First-principles data

VCoGa2 [P4/mmm] by DFT (r2SCAN) => density of states at the Fermi level 0.41 per eV per atom
cubic IrPtCuGa [#216] by DFT (r2SCAN) => density of states at the Fermi level 0.33 per eV per atom
Sr3Ag2Sb4 [C2/m] by r2SCAN+rVV10 => density of states at the Fermi level 0.058 per eV per atom
orthorhombic Ca3Ag9Al2 [#71] by DFT (r2SCAN) => density of states at the Fermi level 0.37 per eV per atom
YCr6Si6 [Amm2] by DFT (r2SCAN) => density of states at the Fermi level 0.42 per eV per atom
ScTi2Co9 [R-3m] by DFT (r2SCAN) => density of states at the Fermi level 0.97 per eV per atom
tetragonal Sr2Ir3CuAs4 [#115] by DFT (r2SCAN) => density of states at the Fermi level 0.53 per eV per atom
hexagonal Cs5Tl9 [#189] by DFT (r2SCAN) => density of states at the Fermi level 0.46 per eV per atom
CoRh2 [Cm] by DFT (r2SCAN) => density of states at the Fermi level 1.05 per eV per atom
tetragonal Hf2MnNi9 [#123] by DFT (r2SCAN) => density of states at the Fermi level 0.39 per eV per atom
orthorhombic CaZn2Ga [#38] by DFT (r2SCAN) => density of states at the Fermi level 0.32 per eV per atom
rhombohedral Y8Ge3Te5 [#166] by r2SCAN+rVV10 => density of states at the Fermi level 0.26 per eV per atom
cubic VCrMnSi [#216] by DFT (r2SCAN) => density of states at the Fermi level 0.53 per eV per atom
orthorhombic BaAg2InGa [#44] by DFT (r2SCAN) => density of states at the Fermi level 0.36 per eV per atom
orthorhombic Ti6VIr5 [#65] by DFT (r2SCAN) => density of states at the Fermi level 0.45 per eV per atom
tetragonal Sc2RhGa [#123] by DFT (r2SCAN) => density of states at the Fermi level 0.53 per eV per atom
tetragonal LaMg6Cu2 [#123] by DFT (r2SCAN) => density of states at the Fermi level 0.55 per eV per atom
orthorhombic Zr3NbRu4 [#47] by DFT (r2SCAN) => density of states at the Fermi level 0.50 per eV per atom
monoclinic Nb2Pd4Pt [#12] by DFT (r2SCAN) => density of states at the Fermi level 0.76 per eV per atom
cubic Zr3Ta3N [#227] by DFT (r2SCAN) => density of states at the Fermi level 0.96 per eV per atom
monoclinic Ba2RhAg [#11] by DFT (r2SCAN) => density of states at the Fermi level 0.19 per eV per atom
tetragonal BaInBi2 [#129] by r2SCAN+rVV10 => density of states at the Fermi level 0.37 per eV per atom
Ti2Pd [Cmcm] by DFT (r2SCAN) => density of states at the Fermi level 0.80 per eV per atom
tetragonal YRuSi3 [#107] by DFT (r2SCAN) => density of states at the Fermi level 0.36 per eV per atom